crystal & symmetry & theory & result \\
\hline
SrPt2Ga3 & P6/mmm & r2SCAN & volume of the unit cell (Z = 1) 112.6 Å³ \\
LuTe & P6₃/mmc & PET-OMAD-S (machine-learned potential) & volume of the unit cell (Z = 2) 106.1 Å³ \\
HfPdAgAl & F4̄3m & vdW-DF-cx & volume of the unit cell 266.7 Å³; number of formula units Z 4; volume per atom 16.67 Å³ \\
Pt₂CoIrSi₄ & Pm & PET-OMat-S (machine-learned potential) & volume of the unit cell (8 atoms) 114.1 Å³ \\
Ba3FeN3 & P63/m & r2SCAN & volume of the unit cell 316.3 Å³; number of formula units Z 2 \\
Fe₃Cu & P6₃/mmc & r2SCAN & volume of the unit cell 95.54 Å³; number of formula units Z 2 \\
Bi₄P₂Se₃S & Cm & PBEsol & volume of the unit cell 509.0 Å³; number of formula units Z 2 \\
Na₂CdGe₂Se₆ & Cc & PBE & volume of the unit cell 1280 Å³; number of atoms in the cell 44; volume per atom 29.09 Å³ \\
Ag₂TeS₃ & Cc & PET-OMAD-S (machine-learned potential) & volume of the unit cell 531.7 Å³; number of formula units Z 4 \\
YLuVAsO₈ & I4̄m2 & LDA+U & volume of the unit cell (Z = 2) 298.9 Å³ \\
Na₁₈Mg₁₈RhSnBi₁₆ & P4mm & r²SCAN+rVV10 & volume of the unit cell 1510 Å³; number of atoms in the cell 54; volume per atom 27.96 Å³ \\
Y₄NS₃ & Cmmm & MS-B86bl & volume of the unit cell 315.9 Å³; number of atoms in the cell 16 \\
SmIrPt & Imma & r2SCAN & volume of the unit cell (Z = 4) 225.7 Å³ \\
LiS₈ & C2/m & HSE06+D3(BJ) & volume of the unit cell (Z = 2) 351.2 Å³; volume per atom 19.51 Å³ \\
wurtzite-derived Mg₂PN₃ & - & MACE-MPA-0 (machine-learned potential) & volume of the unit cell (24 atoms) 265.1 Å³; volume per atom 11.05 Å³ \\
K2NiF4-type Sr₂SnO₄ & I4/mmm & r2SCAN & volume of the unit cell 208.9 Å³; number of atoms in the cell 14; volume per atom 14.92 Å³ \\